DFT results

We ran r2SCAN+rVV10 on monoclinic barium hafnium nitride (BaHf9N12) (C2/m) and found that its total magnetic moment per formula unit is 0.00 μ_B.

We ran r2SCAN+rVV10 on monoclinic NdAlBi2 intermetallic (Pm) (remark: 4f moments left out) and found that its total spin moment per formula unit is 0.00 μB.

When monoclinic Cs2VBr4F2 (C2/m) is calculated with r2SCAN+U+rVV10, the total spin moment per formula unit is 0.00 μB.

We ran r2SCAN meta-GGA on hexagonal potassium lithium aluminum fluoride (KLi2AlF6) (P63/m) and found that its total magnetic moment per formula unit is 0.00 μ_B.

When tetragonal VFePtPd intermetallic (I-4m2) is calculated with r2SCAN meta-GGA (remark: doubtful), the magnetic moment is 1.20 μB/formula unit.

We ran r2SCAN meta-GGA on tetragonal Ni2GaOF5 (I41md) and found that its magnetic moment is 0.00 μB/formula unit.

When ZnIrB4C16N16 (C2/m) is calculated with r2SCAN+rVV10 (remark: the magnetic order is undecided), the total magnetic moment is 1.00 μB/formula unit.

When monoclinic copper gold oxide (CuAuO2) (C2/m) is calculated with r2SCAN meta-GGA (remark: the magnetic order is undecided), the magnetic moment per formula unit is 0.30 μB.

When lishizhenite (ZnFe2(SO4)4·14H2O) is calculated with r2SCAN+U+rVV10, the net moment is 0.00 μB/formula unit.

We ran r2SCAN+rVV10 on monoclinic BiOBrCl2 (C2/m) and found that its total magnetic moment per formula unit is 0.00 μB.

We ran r2SCAN+U on monoclinic iron scandium tantalum oxide (FeScTaO5) (P21) and found that its net magnetic moment is 0.00 μB/formula unit.

When ZrZn2In (P4/mmm) is calculated with r2SCAN meta-GGA, the total spin moment per formula unit is 0.00 μB.

We ran PBE+U on NaCl-type neodymium monotelluride (remark: other calculations of this phase find no net moment) and found that its net magnetic moment is 3.27 μB/formula unit.

We ran LAK on Nb2MoIrO8 (Imm2) (remark: another spin order may be lower) and found that its magnetic moment is 1.00 μB/formula unit.

We ran DFT (PBEsol) on tetragonal K2VI5Br (I4mm) (remark: another spin order may be lower) and found that its magnetic moment per formula unit is 1.00 μB.

We ran r2SCAN meta-GGA on cubic IrCu6Ga intermetallic (Fm-3m) and found that its magnetic moment is 0.00 μB/formula unit.